First-principles data

Calculations on Hf3Si2 (P4/mbm) with GGA-PBEsol yield a volume of the conventional unit cell (Z = 2) of 175.6 Å³.

With r²SCAN, we obtain for Mo2LiS4F (No. 166) a volume of the conventional unit cell (hexagonal axes) of 820.3 Å³ and a number of formula units Z of 6.

Calculations on Ga2Ir2Gd (No. 139) with PET-OMat-S (machine-learned potential) yield a volume of the conventional unit cell of 183.4 Å³, a number of formula units Z of 2 and a volume per atom of 18.34 Å³.

With r²SCAN, we obtain for Sr2Sb2O7 (No. 36) a volume of the conventional unit cell of 616.2 Å³ and a number of atoms in the cell of 44.

With r²SCAN, we obtain for WSe3 (No. 113) a volume of the conventional unit cell of 627.2 Å³ and a number of atoms in the cell of 16.

Calculations on HfZr3C4 (Cmmm) with PET-OMat-S (machine-learned potential) yield a volume of the conventional unit cell of 206.7 Å³ and a number of formula units Z of 2.

With r²SCAN, we obtain for CoMnTiGe (No. 216) a volume of the conventional unit cell (Z = 4) of 191.9 Å³ and a volume per atom of 12.00 Å³.

With r²SCAN, we obtain for RhCa3N3 (No. 176) a volume of the conventional unit cell of 227.4 Å³, a number of formula units Z of 2 and a volume per atom of 16.24 Å³.

With r2SCAN+SOC, we obtain for Nb2TiMo (C2/m) a volume of the conventional unit cell of 135.8 Å³, a number of formula units Z of 2 and a volume per atom of 16.97 Å³.

Calculations on Al8Ni2Ca (No. 55) with r²SCAN yield a volume of the conventional unit cell (Z = 4) of 709.3 Å³.

With rigid-ion Morse (force field), we obtain for CaLi2GeO4 (No. 121) a volume of the conventional unit cell of 176.6 Å³ and a number of formula units Z of 2.

Calculations on HP-SnPdLa with GGA-PBEsol yield a volume of the conventional unit cell (9 atoms) of 208.6 Å³.

Calculations on La8Ga6AlTl (Fmm2) with GGA-PBEsol yield a volume of the conventional unit cell (64 atoms) of 1754 Å³.

Calculations on ZnTmCsTe3 (No. 63) with HSE yield a volume of the conventional unit cell of 877.0 Å³, a number of formula units Z of 4 and a volume per atom of 36.54 Å³.

With GGA-PBEsol, we obtain for scheelite VLuO4 a volume of the conventional unit cell of 268.5 Å³ and a number of formula units Z of 4.

With GGA-PBEsol, we obtain for Na2Rb3I5 (No. 71) a volume of the conventional unit cell (20 atoms) of 801.4 Å³.

Calculations on Pt9Co2Mn (No. 123) with r²SCAN yield a volume of the conventional unit cell (12 atoms) of 175.8 Å³ and a volume per atom of 14.65 Å³.

With r2SCAN+D4, we obtain for Ca2SiO4 (Fddd) a volume of the conventional unit cell of 727.5 Å³ and a number of atoms in the cell of 56.

Calculations on C18H33N3O5 (No. 1) with r2SCAN+rVV10 yield a volume of the conventional unit cell of 493.8 Å³ and a number of atoms in the cell of 59.

With HSE06+D3, we obtain for Cu2BaS2 (No. 62) a volume of the conventional unit cell of 367.6 Å³, a number of atoms in the cell of 20 and a volume per atom of 18.38 Å³.

Calculations on Rb4Nd3SmSe8 (R-3m) with r2SCAN+rVV10 yield a volume of the conventional unit cell (hexagonal axes) of 1535 Å³ and a number of atoms in the cell of 48.

Calculations on Pd3Ni4Co (No. 65) with LDA yield a volume of the conventional unit cell (Z = 2) of 187.6 Å³ and a volume per atom of 11.73 Å³.

Calculations on V2HfN (No. 129) with HSE yield a volume of the conventional unit cell of 101.1 Å³, a number of atoms in the cell of 8 and a volume per atom of 12.63 Å³.

Calculations on InScO3 (No. 221) with revPBE yield a volume of the conventional unit cell (Z = 1) of 68.32 Å³.

With mBEEF, we obtain for ZnMgS2 (No. 156) a volume of the conventional unit cell of 85.60 Å³ and a number of atoms in the cell of 4.

With r²SCAN, we obtain for HgO (F-43m) a volume of the conventional unit cell of 143.8 Å³ and a number of atoms in the cell of 8.

With HISS, we obtain for Pb3La4 (No. 148) (remark: doubtful) a volume of the conventional unit cell (hexagonal axes, Z = 6) of 1493 Å³.

Calculations on ScAl2B2N5 (Imm2) with LDA yield a volume of the conventional unit cell (20 atoms) of 176.4 Å³.

Calculations on In2FeSe3S (No. 2) with r2SCAN+rVV10 yield a volume of the conventional unit cell of 678.7 Å³ and a number of formula units Z of 4.

With PET-OMat-S (machine-learned potential), we obtain for MnCo4Ni3 (P-4m2) a volume of the conventional unit cell of 88.56 Å³ and a number of formula units Z of 1.

With r²SCAN, we obtain for GaAl3Zn2Se8 (No. 166) a volume of the conventional unit cell (hexagonal axes) of 896.7 Å³ and a number of formula units Z of 3.

Calculations on Sn4AuRh3Ba2 (No. 115) with r²SCAN yield a volume of the conventional unit cell (Z = 1) of 240.7 Å³.